Q: What does r2SCAN give for triclinic Cs₂Pd(NO₂)₂Cl₂ [P1̄]?
A: The VB1–VB2 splitting is 0.00 eV.

Task: estimate the PBEsol result for trigonal AlB₂P₃ [P3m1] (at 2.5 GPa).
Answer: volume 13.9 Å3/atom

Q: What does PBEsol give for tetragonal ordered In₀.₅Al₀.₅Ge [P4/mmm] (remark: doubtful)?
A: The mean density of states in a window of roughly ±0.2 eV centred on EF is 0.405 states/eV per atom and the mean carrier speed at the Fermi energy is 10.33 10⁵ m/s.

Task: estimate the r2SCAN result for anti-B-sesquioxide-type Mg3N2 [C2/m].
Answer: energy above hull (E_hull) 92 meV/atom, cohesive energy (E_coh) 3.77 eV atom⁻¹ and ρ_calc 2.91 g/cm³
Experimentally, Mg3N2 (Ia-3) has a cohesive energy of 442.96 kcal/mol, or 3.8417 eV per atom (enthalpy of atomisation at 298.15 K). Experimentally, Mg3N2 (body-centred cubic, Ia-3) has a density of 2.71 g/cm³.

Task: estimate the r2SCAN result for a tetragonal NaMgAs(001) slab [P4/nmm] (terminated by Na over As, from the bulk band edges).
Answer: surface ionization energy 3.06 eV

Q: What does r²SCAN+rVV10 give for hexagonal YCu₅(112̄1)/cubic iron(100)?
A: The work of separation is 3.27 J m⁻², the closest atomic contact across the interface is 2.38 Å and the contact potential is 0.12 eV.

Task: estimate the r2SCAN result for orthorhombic YGa₅ [Cmmm].
Answer: Re(ε) at 633 nm -30 and ε2 at 633 nm 40

Task: estimate the PBE0 result for a zinc antisite on the gallium site in monoclinic InGaZnO₄ [P2/m] (ordered alloy).
Answer: (+1/0) thermodynamic transition level above the valence band edge 0.43 eV and (0/-1) thermodynamic transition level above the valence band edge 1.00 eV

Task: estimate the r2SCAN result for hexagonal ordered MnAs₀.₅P₀.₅ [P6̄m2].
Answer: density of states at the Fermi level 0.44 per eV per atom

Q: What does r²SCAN + SOC give for electrons as charge carriers in tetragonal KH₄F₅ [I4₁/a]?
A: The absolute Seebeck coefficient S(T = 900 K) at doping level N = 1e+18 cm⁻³ is -578 uV/K, the absolute Seebeck coefficient S(T = 900 K) at doping level N = 1e+19 cm⁻³ is -381 uV/K and the absolute Seebeck coefficient S(T = 900 K) at doping level N = 1e+20 cm⁻³ is -192 uV/K.

Q: What does r²SCAN+U give for triclinic Fe₇(HPO₄)₄(PO₄)₂ [P1̄]?
A: The K0 is 97 GPa.

Task: estimate the r²SCAN+rVV10 result for FeTe [Cmme].
Answer: avg. Bader charge (Fe) 0.54 e and avg. Bader charge (Te) -0.54 e